First-principles data

- MoPtNi2 [I4/mmm]: DFT (PBEsol) softest optical mode frequency at q = 0 (negative if unstable) 154.1 cm-1